First-principles data

| compound | space group | functional | calculated onset above band gap [eV] | onset of direct absorption at 10 per μm [eV] | direct absorption at 589 nm [per μm] | efficiency of an ideal solar cell 0.5 μm thick by direct absorption [%] |
|---|---|---|---|---|---|---|
| F$_{6}$In$_{3}$V | #58 | r²SCAN+U shifted to the HSE06 gap | 0.50 | 2.75 | 0.00 | 11.1 |
| Cl$_{6}$NaTeTl | #163 | r²SCAN shifted to the HSE06 gap + spin-orbit coupling | 0.05 | 3.26 | 0.00 | 8.8 |